A N-for-O substitution adjacent to a Zn-for-Cu substitution in cuprous oxide (Cu₂O) [Pn3̄m] was studied in hybrid DFT (HSE06) (remark: shallow levels aren't counted), where its charge state with the lowest formation energy at every E_F in the gap equals 0 e.